When CaRhGa6 [P4/mmm, no. 123] (temperature: 1150, phases: both) is calculated with r2SCAN, the change of enthalpy from crystal to melt at 1150 K, by ab initio dynamics is 135.2 kJ/mol, the change of volume from crystal to melt at 1150 K, by ab initio dynamics is 4.8 %, the density of the melt at 1150 K, by ab initio dynamics is 5.63 g/cm³, the mean diffusion coefficient of the melt's atoms at 1150 K, by ab initio dynamics is 2.0 10⁻⁵ cm²/s, the density of states at the Fermi level of the melt at 1150 K, by ab initio dynamics is 0.41 per eV and atom and the volume of the crystal at 1150 K, by ab initio dynamics is 19.75 Å³ per atom.
We ran r2SCAN on SrPd2In [Pnma, no. 62] (temperature: 1150, phases: both) and found that its change of enthalpy from crystal to melt at 1150 K, by ab initio dynamics is 56.4 kJ/mol, its change of volume from crystal to melt at 1150 K, by ab initio dynamics is 3.7 %, its density of the melt at 1150 K, by ab initio dynamics is 6.92 g/cm³, its mean diffusion coefficient of the melt's atoms at 1150 K, by ab initio dynamics is 0.9 10⁻⁵ cm²/s, its density of states at the Fermi level of the melt at 1150 K, by ab initio dynamics is 0.43 per eV and atom and its volume of the crystal at 1150 K, by ab initio dynamics is 24.03 Å³ per atom.